Calculated properties

Calculations on HfZrMoAu in P4mm, No. 99 with PBEsol yield a conventional cell volume of 73.84 Å³, a number of atoms in the cell of 4 and a volume per atom of 18.46 Å³.

Calculations on NaGaTe2 in I4/mcm, No. 140 with LDA yield a unit cell volume of 434.2 Å³, a number of atoms in the cell of 16 and a volume per atom of 27.14 Å³.